Computed values

Crystal, Space group, Theory, Mass of iodine liberated in step 1 relative to initial sample mass [%]
monoclinic GeI₂Br₂, "C2/c, no. 15", r²SCAN+rVV10, 26.1